Computed values

Formula; Theory; Remark; Vacuum work function of the separated metal slab [eV]; Unrelaxed W_sep [J m-2]
HfLu on amorphous ZrO2; r2SCAN; a learned potential made the glass; 3.23; 4.32
Ti3Ir–amorphous Al2O3 interface; r2SCAN; a learned potential made the glass; 3.521; 3.480
Ru3Zr–amorphous HfSiO4 interface; r2SCAN; a learned potential made the glass; 3.719; 1.909
Nb3Be–amorphous HfSiO4 interface; r2SCAN; a learned potential made the glass; 3.81; 2.14